C8H6BrNS (P212121); r²SCAN + SOC; valence spin splitting 0.00 meV; conduction spin splitting 1 meV
tetragonal Mg2Co2Ge (P4/mbm); r²SCAN + SOC; orbital moments (spins along c, Co) 0.068 μB; orbital moments (spins along a, Co) 0.061 μB
tetragonal Fe4CoNi15 (P4/mmm), at 12 gigapascals; r²SCAN; lattice constant a 3.448 Å; density 9.398 g/cm³; mean distance to the nearest neighbour 2.438 Å; longest distance from Ni to its first shell of neighbours 2.444 Å; change in volume -5.011 %
tetragonal V3W2Al (P4/mmm), (101) surface, 11.7 Å thick; GGA-PBEsol; density of states within about 0.2 eV of the Fermi level 0.913 states/eV per atom
CdSnSeTe, nanosheet, +2% in-plane biaxial strain; MS2 (remark: doubtful); ionization energy 5.1 eV
monoclinic Rb2UPuSe4 (P2/m); r²SCAN+rVV10; net moment 1.0 μB/atom
triclinic La3Au3Zn8 (P-1), neutral gold self-interstitial (Au_i), supercell of 28 atoms; vdW-DF-cx; density of states within about 0.4 eV of the Fermi level 0.497 states/eV per atom
rhombohedral cesium manganese trichloride (R3m); LDA; largest spin moment on one atom 4.299 μB
monoclinic BiTeS (C2/m); r²SCAN+rVV10 (remark: has imaginary modes; without LO-TO splitting); top optical phonon 275 cm-1
orthorhombic Gd2WO6 (P212121); r²SCAN; bulk modulus 142 GPa
trigonal ordered Cs0.5Rb0.5ZnSb (P-3m1); r²SCAN+rVV10; energy above hull 0.0 meV/atom; cohesive energy 2.26 eV/atom; density 4.79 g/cm³; formation energy with spin-orbit coupling -0.499 eV/atom
monoclinic V2WMo2 (C2/m); r²SCAN; bulk modulus 251 GPa